YAuF6 (P4/ncc) by DFT (r2SCAN) => unit cell volume 433.9 Å³, number of formula units Z 4
Bi2Rh2VY (Pmn2_1, No. 31) by DFT (r2SCAN) => unit cell volume (Z = 2) 260.6 Å³
Fe5Mn3 (Cmmm, No. 65) by DFT (r2SCAN) => unit cell volume 197.4 Å³, number of formula units Z 2
AlAsIn4P4 (Imm2, No. 44) by SCAN => volume of the unit cell 497.4 Å³, number of atoms in the cell 20, volume per atom 24.87 Å³
Mg2Y (P6/mmm) by DFT (PBEsol) => cell volume 76.20 Å³, number of formula units Z 1, volume per atom 25.40 Å³
Al2Fe3Ti3 (R-3m, No. 166) by DFT (r2SCAN) => conventional cell volume (hexagonal axes, 72 atoms) 1038 Å³
GeSbSi (P-3m1, No. 164) by r²SCAN+SOC => volume of the conventional unit cell 184.4 Å³, number of formula units Z 2
spinel ZnFe2O4 (Fd-3m) by LAK => volume of the unit cell (Z = 8) 616.6 Å³, volume per atom 11.01 Å³
Pt4ScSn2Tm (P4/mmm, No. 123) by DFT (PBE) => cell volume V (Z = 1) 150.2 Å³
As2BaNi2O8 (R-3, No. 148) by DFT (r2SCAN) => unit cell volume (hexagonal axes) 502.7 Å³, number of formula units Z 3
Bi3CaMg5 (P-3m1, No. 164) by DFT (r2SCAN) => unit cell volume 2042 Å³, number of atoms in the cell 72
NbSb5U3 (P6_3/mcm, No. 193) by DFT (r2SCAN) => cell volume V 463.0 Å³, number of atoms in the cell 18
CoFeGeTi (F-43m, No. 216) by DFT (r2SCAN) => volume of the unit cell 195.7 Å³, number of atoms in the cell 16
AsMnTi (P-62m, No. 189) by r²SCAN+rVV10 => cell volume 130.6 Å³, number of formula units Z 3, volume per atom 14.51 Å³
NbPSeTe3 (P-1, No. 2) by r²SCAN+rVV10 => volume of the conventional unit cell (48 atoms) 1307 Å³
BrClGa2 (Amm2, No. 38) by DFT (LDA) (remark: doubtful: it relaxed to a cell whose proportions differ from the given one's by over 8%) => volume of the conventional unit cell 204.5 Å³, number of formula units Z 2
Hf2N4Zr (Fd-3m, No. 227) by PET-MAD-S 1.6 (machine-learned potential) => conventional cell volume 739.6 Å³, number of formula units Z 8
C2Pd (Pa-3, No. 205) by DFT (r2SCAN) => cell volume (Z = 4) 123.2 Å³
GeMgNiZn2 (P4/nmm, No. 129) by DFT (PBEsol) => unit cell volume 152.0 Å³, number of formula units Z 2
Cu7MnTi8 (P4mm, No. 99) by DFT (r2SCAN) => unit-cell volume 229.6 Å³, number of formula units Z 1, volume per atom 14.35 Å³
TiSi3S8 (P-4) by vdW-DF-cx => volume of the conventional unit cell 265.3 Å³, number of formula units Z 1
O6SeW (P4mm, No. 99) by DFT (PBEsol) => volume of the conventional unit cell (8 atoms) 103.7 Å³
rhombohedral barium titanate by DFT (PBEsol) => cell volume V (hexagonal axes, Z = 3) 191.9 Å³
Ba2InSb2F (P212121) by r²SCAN+rVV10 => unit cell volume 762.7 Å³, number of formula units Z 4
CNZr2 (C2/c, No. 15) by SevenNet-0 (machine-learned potential) => cell volume 408.1 Å³, number of atoms in the cell 32
Pt2Ta (Immm, No. 71) by DFT (r2SCAN) => conventional cell volume 95.08 Å³, number of atoms in the cell 6
HoCuSi (P63/mmc) by DFT (r2SCAN) => unit cell volume (Z = 2) 109.3 Å³, volume per atom 18.22 Å³
NaCl-type gallium telluride by DFT (r2SCAN) => conventional cell volume 201.3 Å³, number of atoms in the cell 8
Nb5Pd (Cmmm, No. 65) by HSE03 => unit-cell volume 207.1 Å³, number of atoms in the cell 12
monoclinic sodium yttrium chloride (P2_1/c, No. 14) by r²SCAN+rVV10 => cell volume V 486.4 Å³, number of atoms in the cell 20
As5Zn6 (R-3c, No. 167) by DFT (r2SCAN) => volume of the conventional unit cell (hexagonal axes, Z = 6) 1268 Å³
L12 Ir3Ta by DFT (PBE) => conventional cell volume (Z = 1) 60.30 Å³